Calculated properties

At the r²SCAN level, Ca3Al2O6 (I4/mmm) shows a mean phonon frequency ⟨ω⟩ for Ca atoms of 222 cm-1, a mean phonon frequency ⟨ω⟩ for Al atoms of 458 cm-1 and a mean phonon frequency ⟨ω⟩ for O atoms of 428 cm-1.
According to r²SCAN, monoclinic Ag2O4SiZn (Pc) has a mean phonon frequency ⟨ω⟩ for Ag atoms of 75 cm-1, a mean phonon frequency ⟨ω⟩ for Zn atoms of 183 cm-1, a mean phonon frequency ⟨ω⟩ for Si atoms of 563 cm-1 and a mean phonon frequency ⟨ω⟩ for O atoms of 465 cm-1.
According to r²SCAN, orthorhombic AgHg2O4P (Pbam) has a mean phonon frequency ⟨ω⟩ for Ag atoms of 92 cm-1, a mean phonon frequency ⟨ω⟩ for Hg atoms of 84 cm-1, a mean phonon frequency ⟨ω⟩ for P atoms of 613 cm-1 and a mean phonon frequency ⟨ω⟩ for O atoms of 475 cm-1.
According to r²SCAN, Cu4SnP10 (R3m) has a mean phonon frequency ⟨ω⟩ for Cu atoms of 151 cm-1, a mean phonon frequency ⟨ω⟩ for Sn atoms of 94 cm-1 and a mean phonon frequency ⟨ω⟩ for P atoms of 331 cm-1.
At the r²SCAN level, anti-ThCr2Si2-type BiGd2O2 shows a mean phonon frequency ⟨ω⟩ for Gd atoms of 129 cm-1, a mean phonon frequency ⟨ω⟩ for Bi atoms of 64 cm-1 and a mean phonon frequency ⟨ω⟩ for O atoms of 419 cm-1.
At the r2SCAN+U level, rhombohedral F6NiTi (R-3) shows a mean phonon frequency ⟨ω⟩ for Ni atoms of 231 cm-1, a mean phonon frequency ⟨ω⟩ for Ti atoms of 369 cm-1 and a mean phonon frequency ⟨ω⟩ for F atoms of 309 cm-1.
According to r²SCAN, monoclinic IrLiNa2O4 (P2/m) has a mean phonon frequency ⟨ω⟩ for Na atoms of 227 cm-1, a mean phonon frequency ⟨ω⟩ for Li atoms of 327 cm-1, a mean phonon frequency ⟨ω⟩ for Ir atoms of 194 cm-1 and a mean phonon frequency ⟨ω⟩ for O atoms of 446 cm-1.
At the r²SCAN level, orthorhombic AuO2Rb (Cmcm) shows a mean phonon frequency ⟨ω⟩ for Rb atoms of 85 cm-1, a mean phonon frequency ⟨ω⟩ for Au atoms of 147 cm-1 and a mean phonon frequency ⟨ω⟩ for O atoms of 429 cm-1.